Compound & Symmetry & Functional & ΔE$_{hull}$ [meV atom⁻¹] & Atomisation energy per atom [eV atom⁻¹] & ρ$_{calc}$ [g/cm3] & Heat of formation with spin-orbit effects included [eV atom⁻¹] \\
\hline
monoclinic C$_{19}$H$_{12}$INO & P2$_1$, No. 4 & r2SCAN+rVV10 & 281 & 5.36 & 1.78 & 0.042 \\